{"formula": "Zn2SSe", "sg": "R3m", "xc": "PBE", "cell volume V (hexagonal axes, 24 atoms) [Å³]": 524.6, "volume per atom [Å³]": 21.86}
{"formula": "Y4P2O3", "sg": "P-6m2", "xc": "PBEsol", "unit cell volume (Z = 1) [Å³]": 159.9}